- triclinic Rb2Cu(H2P2O7)2·2H2O (P-1), neutral P-site vacancy, P-rich chemical potentials, position 2i, (x, y, z) = (0.25, 0.69, 0.76): r2SCAN E_f 10.6 eV
- tetragonal Ti3Ru2Cu (P4/mmm), neutral antisite Cu on the Ti sublattice (next to 8 Ru), 24-atom supercell, referenced to the pure elements: HSE06 (remark: doubtful: it includes the strain energy of another functional's geometry) E_f 2.1 eV